DFT results

1. RhCoRu2Ni2 (Cm): PBEsol (remark: another spin order may be lower) total magnetic moment per formula unit 2.01 μB
2. TiV2C (Cmmm): r2SCAN magnetic moment 0.00 μB per formula unit
3. BaCu2SiTe4 (P3_121): r2SCAN net moment 0.00 μB/formula unit
4. In6WO12 (R-3): r2SCAN magnetic moment 0.00 μB per formula unit
5. V13WS26 (P-3): r2SCAN (remark: the magnetic order is undecided) magnetic moment 18.13 μB/formula unit
6. Cu2NiAsO6 (C2/c): r²SCAN+U magnetic moment 0.00 μB per formula unit
7. K2NaTiF6 (Fm-3m): r2SCAN (remark: the magnetic order is undecided) net magnetic moment 1.0 μB per formula unit
8. Pd2VGe (P63/mmc): r2SCAN total spin moment 0.00 μB per formula unit
9. Y2Ni2Si (Immm): r2SCAN total magnetization 0.00 μB per formula unit
10. Mg2In2S5 (P-3m1): r²SCAN+rVV10 total spin moment 0.00 μB per formula unit
11. FePtPdNi (Pmm2): PBEsol (remark: another spin order may be lower) magnetic moment per formula unit 4.51 μB
12. KMgCoCl5 (C2/c): r²SCAN+U+rVV10 net moment 0.00 μB/formula unit
13. beta-zirconium nitride chloride: r²SCAN+D4 magnetic moment per formula unit 0.00 μB
14. BaCaMg2 (P4/mmm): r2SCAN net magnetisation per formula unit 0.00 μB
15. LiCrS (F-43m): r2SCAN net magnetic moment 0.00 μB per formula unit
16. LuMnHg2 (P4/mmm): PBEsol net moment 0.00 μB/formula unit
17. Sc7GeS5 (Cmcm): r2SCAN magnetic moment per formula unit 0.00 μB
18. Nb3S5 (Cm): PBE total magnetization 0.00 μB per formula unit
19. Ba3SrTa2Mo2O12 (Pn-3m): r2SCAN total spin moment 0.00 μB/formula unit
20. MgTi2(PO4)3 (R-3c): r2SCAN magnetic moment 1.00 μB per formula unit
21. VZrS2Se2 (C2/m): HSE06 (remark: another spin order may be lower) net magnetic moment 1.11 μB per formula unit
22. Ni2TiSiO6 (Pna2_1): r²SCAN+U net moment per formula unit 0.00 μB
23. MnPdNi10 (C2/m): PBEsol (remark: another spin order may be lower) total magnetic moment per formula unit 9.72 μB
24. TiNbO4 (R-3m): PBEsol (remark: another spin order may be lower) magnetic moment per formula unit 0.99 μB
25. YTi2O5 (Cc): r²SCAN+U magnetic moment per formula unit 0.00 μB
26. Ti3Ag2 (I4/mmm): r2SCAN magnetic moment 0.44 μB/formula unit
27. MgAu2Ga2 (P-3m1): r²SCAN+rVV10 total magnetic moment per formula unit 0.00 μB
28. TbNi2Si6 (Cmcm): r2SCAN (remark: 4f moments left out) net moment 0.00 μB/formula unit
29. RbRuO3 (P63/mmc): r2SCAN magnetic moment 0.00 μB per formula unit
30. HfTl (P-3m1): r2SCAN total spin moment 0.00 μB per formula unit
31. BaLa2Cu2O6 (I4/mmm): r²SCAN+U total spin moment 0.00 μB per formula unit
32. MnFeCo2 (Fm-3m): OFR2 net magnetisation per formula unit 9.0 μB